ZrCr2 on diamond(001) was studied in r2SCAN with HSE06 band edges (remark: this method failed its lab check), where its n-type SBH equals 3.79 eV and its p-type SBH equals 1.51 eV.
Within r2SCAN with HSE06 band edges, TiPdGe on 4H-SiC(000-1) (remark: this method failed its lab check) is found to have an n-type SBH of 0.58 eV and a p-type SBH of 2.55 eV.